{"formula": "α-calcium metasilicate", "sg": "C2/c, monoclinic", "measured": "CaSiO3 (wollastonite, P-1): static permittivity 6.6", "xc": "PBE0", "low-frequency dielectric constant": 9.5}
{"formula": "Al1 Ba2 O6 Ru1", "sg": "Fm-3m, cubic", "xc": "r2SCAN and HSE06", "low-frequency dielectric constant": 28.3}
{"formula": "K1 O6 Sc1 Ti2", "sg": "R-3, rhombohedral", "xc": "PBE0", "low-frequency dielectric constant": 19.3}
{"formula": "Na3Nd(BO3)2", "sg": "P21/c", "xc": "r2SCAN meta-GGA", "low-frequency dielectric constant": 9.7}
{"formula": "scheelite-type calcium tungsten oxide", "measured": "static permittivity 10 (ceramic, microwave frequency, sintered 1150 C)", "xc": "r2SCAN+D3", "low-frequency dielectric constant": 10.4}
{"formula": "Cd7 Mg1 Te8", "sg": "F-43m, cubic", "xc": "HSEsol", "low-frequency dielectric constant": 9.6}
{"formula": "As4 Mg1 Sn2 Zn1", "sg": "I-4, tetragonal", "xc": "r2SCAN and r2SCAN+rVV10", "low-frequency dielectric constant": 13.8}
{"formula": "B1 Hg2 Li1 Se4", "sg": "I-4, tetragonal", "case": "-1.5% biaxial strain in the (001) plane", "xc": "r2SCAN meta-GGA", "remark": "doubtful", "low-frequency dielectric constant": 16.2}
{"formula": "Cd1 Mg1 Te4 Zn2", "sg": "R3m, rhombohedral", "xc": "r2SCAN+D3(BJ)-ATM", "low-frequency dielectric constant": 9.7}
{"formula": "BaSnO3", "sg": "R-3", "measured": "BaSnO3 (perovskite, Pm-3m): static permittivity 18 (298 K)", "xc": "DFT (PBEsol)", "low-frequency dielectric constant": 13.4}
{"formula": "Ba4 Bi2 O9", "sg": "P-1, triclinic", "xc": "r2SCAN meta-GGA", "low-frequency dielectric constant": 21.7}
{"formula": "orthorhombic La2CoO4", "xc": "r2SCAN+U and HSE06", "low-frequency dielectric constant": 36.9}
{"formula": "stillwellite-type barium borophosphate", "xc": "r2SCAN meta-GGA", "low-frequency dielectric constant": 7.8}
{"formula": "In2GaAl2N5", "sg": "R3m", "xc": "DFT (PBEsol)", "remark": "doubtful", "low-frequency dielectric constant": 11.4}
{"formula": "Ba5 O6 Sr1", "sg": "C2/m, monoclinic", "xc": "r2SCAN meta-GGA", "low-frequency dielectric constant": 48.0}
{"formula": "N1 O2 Ti1 Y1", "sg": "I212121, orthorhombic", "xc": "r2SCAN+D3(BJ)", "low-frequency dielectric constant": 111.1}
{"formula": "Cs3 F7 Si1", "sg": "P4/mbm, tetragonal", "xc": "r2SCAN meta-GGA", "low-frequency dielectric constant": 7.3}
{"formula": "CrN2 (chromium dinitride)", "sg": "P-6m2, hexagonal", "xc": "r2SCAN meta-GGA", "low-frequency dielectric constant": 21.0}
{"formula": "Cu2O (copper(I) oxide)", "sg": "Fd-3m, cubic", "measured": "Cu2O (Pn-3m): static permittivity 7.5 (293 K)", "xc": "r2SCAN meta-GGA", "low-frequency dielectric constant": 3.3}
{"formula": "Ba1 Ca1 O6 Ra1 Te1", "sg": "F-43m, cubic", "xc": "PBEsol+D3(BJ)", "low-frequency dielectric constant": 17.1}
{"formula": "3R-molybdenum diselenide", "sg": "R3m, rhombohedral", "measured": "MoSe2 (P63/mmc): static permittivity 20 (in the basal plane)", "xc": "r2SCAN and r2SCAN+rVV10", "low-frequency dielectric constant": 13.3}
{"formula": "Al1 Ga1 O8 Sb2", "sg": "P2, monoclinic", "case": "+1% biaxial strain in the (001) plane, other dimensions held", "xc": "r2SCAN meta-GGA", "low-frequency dielectric constant": 12.0}
{"formula": "As1 Cu1 K2", "sg": "Cmcm, orthorhombic", "xc": "r2SCAN and r2SCAN+rVV10", "low-frequency dielectric constant": 10.1}
{"formula": "F4 K1 Sc1", "sg": "P4/mmm, tetragonal", "xc": "r2SCAN meta-GGA", "low-frequency dielectric constant": 13.2}